DFT results

compound	space group	functional	mean interatomic distance between tellurium and its 2 nearest neighbouring atoms [angstrom]
triclinic Ga₄TeSe₅	P1	HSE06 hybrid DFT	2.534